crystal  space group  theory  result
Ba3 Ge4 Ni4  Immm, #71  r2SCAN  electron occupation of the 5p subshell per barium atom 6.0; E$_F$-referenced center of mass of the occupied Ba 5p partial DOS -13.27 eV; electron occupation of the 3d subshell per nickel atom 9.0; E$_F$-referenced center of mass of the occupied Ni 3d partial DOS -1.61 eV; electron occupation of the 4s subshell per germanium atom 1.6; E$_F$-referenced center of mass of the occupied Ge 4s partial DOS -8.47 eV
C$_{16}$H$_{12}$CoN$_2$O$_4$  Cc, #9  r2SCAN+rVV10  electron occupation of the 2p subshell per nitrogen atom 3.4; nitrogen 2p band centre (filled states only, valence band top at zero) -5.46 eV; electron occupation of the 1s subshell per hydrogen atom 0.7; hydrogen 1s band centre (filled states only, valence band top at zero) -6.54 eV; electron occupation of the 3d subshell per cobalt atom 7.2; cobalt 3d band centre (filled states only, valence band top at zero) -1.84 eV
Cr4 Mo1 Ti1  F$\bar{4}$3m, #216  r2SCAN  electron occupation of the 3d subshell per titanium atom 2.7; E$_F$-referenced center of mass of the occupied Ti 3d partial DOS -2.00 eV; electron occupation of the 4d subshell per molybdenum atom 5.2; E$_F$-referenced center of mass of the occupied Mo 4d partial DOS -2.55 eV; electron occupation of the 3d subshell per chromium atom 5.2; E$_F$-referenced center of mass of the occupied Cr 3d partial DOS -2.24 eV
Ag4 Ba3 Mg2  C2/m, #12  r2SCAN  electron occupation of the 5p subshell per barium atom 6.0; E$_F$-referenced center of mass of the occupied Ba 5p partial DOS -14.29 eV; electron occupation of the 4d subshell per silver atom 9.9; E$_F$-referenced center of mass of the occupied Ag 4d partial DOS -5.01 eV
Mg5Pt4Au  P4/mmm  r2SCAN  electron occupation of the 5d subshell per platinum atom 9.4; E$_F$-referenced center of mass of the occupied Pt 5d partial DOS -3.38 eV; electron occupation of the 5d subshell per gold atom 9.8; E$_F$-referenced center of mass of the occupied Au 5d partial DOS -5.11 eV
Ag1 Ti1 Zn2  Fm$\bar{3}$m, #225  r2SCAN  electron occupation of the 3d subshell per titanium atom 3.4; E$_F$-referenced center of mass of the occupied Ti 3d partial DOS -1.61 eV; electron occupation of the 4d subshell per silver atom 9.8; E$_F$-referenced center of mass of the occupied Ag 4d partial DOS -5.50 eV; electron occupation of the 3d subshell per zinc atom 9.9; E$_F$-referenced center of mass of the occupied Zn 3d partial DOS -7.77 eV
ordered ScGa$_{0.5}$Al$_{1.5}$  Fmmm, #69  r2SCAN  electron occupation of the 3p subshell per aluminum atom 2.3; E$_F$-referenced center of mass of the occupied Al 3p partial DOS -3.34 eV
Au4 In1 Sc2 Zn1  R$\bar{3}$m, #166  r2SCAN  electron occupation of the 5s subshell per indium atom 1.3; E$_F$-referenced center of mass of the occupied In 5s partial DOS -6.21 eV; electron occupation of the 5p subshell per indium atom 2.8; E$_F$-referenced center of mass of the occupied In 5p partial DOS -3.41 eV
BiCm$_3$Ru$_4$O$_{14}$  C2, #5  r2SCAN  electron occupation of the 6s subshell per bismuth atom 1.8; bismuth 6s band centre (filled states only, valence band top at zero) -9.25 eV; electron occupation of the 6p subshell per bismuth atom 1.2; bismuth 6p band centre (filled states only, valence band top at zero) -5.30 eV; Cm 6d electron count per atom (filled states) 1.1; occupied Cm 6d band center relative to the VBM -4.88 eV
ordered Sn$_{0.25}$Ge$_{0.75}$Te  R3m, #160  r2SCAN+rVV10  electron occupation of the 5s subshell per tellurium atom 1.8; tellurium 5s band centre (filled states only, valence band top at zero) -11.96 eV; electron occupation of the 5p subshell per tellurium atom 4.1; tellurium 5p band centre (filled states only, valence band top at zero) -3.57 eV
Au7 Ba1 Pt5  Imm2, #44  r2SCAN  electron occupation of the 5p subshell per barium atom 6.0; E$_F$-referenced center of mass of the occupied Ba 5p partial DOS -12.97 eV; electron occupation of the 5d subshell per platinum atom 9.1; E$_F$-referenced center of mass of the occupied Pt 5d partial DOS -2.84 eV; electron occupation of the 5d subshell per gold atom 9.7; E$_F$-referenced center of mass of the occupied Au 5d partial DOS -4.06 eV
Fe2 Rb1 Se3  Cmcm, #63  r2SCAN+rVV10  electron occupation of the 4p subshell per rubidium atom 6.0; rubidium 4p band centre (filled states only, valence band top at zero) -10.74 eV; electron occupation of the 3d subshell per iron atom 6.4; iron 3d band centre (filled states only, valence band top at zero) -3.15 eV; electron occupation of the 4p subshell per selenium atom 4.8; selenium 4p band centre (filled states only, valence band top at zero) -2.62 eV
BaSrZn2Ga2  P-3m1  r2SCAN  electron occupation of the 4p subshell per gallium atom 3.3; E$_F$-referenced center of mass of the occupied Ga 4p partial DOS -1.43 eV
Ba6Mg5In  Immm  r2SCAN  electron occupation of the 5p subshell per barium atom 6.0; E$_F$-referenced center of mass of the occupied Ba 5p partial DOS -14.21 eV; electron occupation of the 5s subshell per indium atom 1.7; E$_F$-referenced center of mass of the occupied In 5s partial DOS -4.95 eV; electron occupation of the 5p subshell per indium atom 3.3; E$_F$-referenced center of mass of the occupied In 5p partial DOS -0.84 eV
Rh6 Sc1 Ti1  P4/mmm, #123  r2SCAN  electron occupation of the 3d subshell per scandium atom 1.8; E$_F$-referenced center of mass of the occupied Sc 3d partial DOS -2.52 eV; electron occupation of the 3d subshell per titanium atom 2.7; E$_F$-referenced center of mass of the occupied Ti 3d partial DOS -2.53 eV; electron occupation of the 4d subshell per rhodium atom 8.3; E$_F$-referenced center of mass of the occupied Rh 4d partial DOS -2.71 eV
C$_{14}$H$_{28}$CdN$_2$O$_{12}$S$_2$  P$\bar{1}$, #2  r2SCAN+rVV10  electron occupation of the 2p subshell per nitrogen atom 4.0; nitrogen 2p band centre (filled states only, valence band top at zero) -7.33 eV; electron occupation of the 1s subshell per hydrogen atom 0.6; hydrogen 1s band centre (filled states only, valence band top at zero) -6.11 eV; electron occupation of the 4d subshell per cadmium atom 10; cadmium 4d band centre (filled states only, valence band top at zero) -6.44 eV
Ba1 Ca8 Mg4  I4/mmm, #139  r2SCAN  electron occupation of the 5p subshell per barium atom 6.0; E$_F$-referenced center of mass of the occupied Ba 5p partial DOS -14.54 eV
monoclinic La$_2$ZnMnO$_6$  -  r2SCAN+U  electron occupation of the 3d subshell per manganese atom 4.8; manganese 3d band centre (filled states only, valence band top at zero) -3.65 eV; electron occupation of the 2p subshell per oxygen atom 4.9; oxygen 2p band centre (filled states only, valence band top at zero) -2.24 eV
Ga2 Mg1 Sr4  R$\bar{3}$m, #166  r2SCAN  electron occupation of the 4s subshell per gallium atom 1.7; E$_F$-referenced center of mass of the occupied Ga 4s partial DOS -5.55 eV; electron occupation of the 4p subshell per gallium atom 3.5; E$_F$-referenced center of mass of the occupied Ga 4p partial DOS -0.81 eV
Mg2Pd5GaSi2  P4/mbm  r2SCAN  electron occupation of the 4d subshell per palladium atom 9.4; E$_F$-referenced center of mass of the occupied Pd 4d partial DOS -3.86 eV; electron occupation of the 4s subshell per gallium atom 1.2; E$_F$-referenced center of mass of the occupied Ga 4s partial DOS -7.19 eV; electron occupation of the 4p subshell per gallium atom 2.4; E$_F$-referenced center of mass of the occupied Ga 4p partial DOS -3.37 eV
hexagonal Be$_3$N$_2$  -  r2SCAN  electron occupation of the 2p subshell per nitrogen atom 4.4; nitrogen 2p band centre (filled states only, valence band top at zero) -3.19 eV
Ge1 La2 Ni6 Zn1  C2/m, #12  r2SCAN  electron occupation of the 3d subshell per zinc atom 9.9; E$_F$-referenced center of mass of the occupied Zn 3d partial DOS -7.44 eV; electron occupation of the 4s subshell per germanium atom 1.4; E$_F$-referenced center of mass of the occupied Ge 4s partial DOS -9.51 eV; electron occupation of the 4p subshell per germanium atom 3.2; E$_F$-referenced center of mass of the occupied Ge 4p partial DOS -3.63 eV
Au3 In2  P$\bar{3}$m1, #164  r2SCAN  electron occupation of the 5d subshell per gold atom 9.6; E$_F$-referenced center of mass of the occupied Au 5d partial DOS -4.83 eV; electron occupation of the 5s subshell per indium atom 1.3; E$_F$-referenced center of mass of the occupied In 5s partial DOS -5.83 eV; electron occupation of the 5p subshell per indium atom 2.2; E$_F$-referenced center of mass of the occupied In 5p partial DOS -3.78 eV
Au2 Ba1 S6 Te2  P$\bar{1}$, #2  r2SCAN+rVV10  electron occupation of the 5p subshell per barium atom 6.0; barium 5p band centre (filled states only, valence band top at zero) -12.20 eV; electron occupation of the 5d subshell per gold atom 9.6; gold 5d band centre (filled states only, valence band top at zero) -2.55 eV; electron occupation of the 5s subshell per tellurium atom 1.8; tellurium 5s band centre (filled states only, valence band top at zero) -11.53 eV